First-principles data

PET-MAD-S 1.6 (machine-learned potential) gives Mg3CdTe2S2 (#35) a volume of the conventional unit cell of 452.2 Å³ and a number of formula units Z of 2. DFT-r2SCAN predicts that La3MgZn4 (#166) has a volume of the conventional unit cell (hexagonal axes) of 589.7 Å³ and a number of atoms in the cell of 24. r2SCAN+U gives SrCa7Mn5Ti3O22 (#1) a volume of the conventional unit cell of 447.6 Å³ and a number of atoms in the cell of 38. DFT-r2SCAN gives Li2PdO3 (C2/m) a volume of the conventional unit cell of 215.8 Å³ and a number of atoms in the cell of 24. DFT-r2SCAN gives LaPdZn2Al (Imm2) a volume of the conventional unit cell of 197.0 Å³ and a number of atoms in the cell of 10. r2SCAN+rVV10 gives Sn3SO6 (#63) a volume of the conventional unit cell of 657.1 Å³, a number of formula units Z of 4 and a volume per atom of 16.43 Å³. DFT-HSE06 predicts that LaAuZnAl2 (#119) has a volume of the conventional unit cell of 206.7 Å³ and a number of atoms in the cell of 10. DFT-r2SCAN predicts that Ge3Sn2SeTe4 (Cm) has a volume of the conventional unit cell of 583.7 Å³ and a number of formula units Z of 2. DFT-r2SCAN predicts that Na3TeF (#221) has a volume of the conventional unit cell of 101.6 Å³ and a number of atoms in the cell of 5. DFT-r2SCAN predicts that DyRuSi2 (#63) has a volume of the conventional unit cell (Z = 4) of 280.3 Å³. Stillinger-Weber (force field) gives Hg3Zn2S5 (#8) a volume of the conventional unit cell of 457.2 Å³ and a number of atoms in the cell of 20. DFT (LDA) predicts that AlN (#136) has a volume of the conventional unit cell (8 atoms) of 85.56 Å³.